First-principles data

| crystal | symmetry | theory | magnon bandwidth [meV] |
|---|---|---|---|
| HfTi2AgN | P4/mmm | r²SCAN | 200 |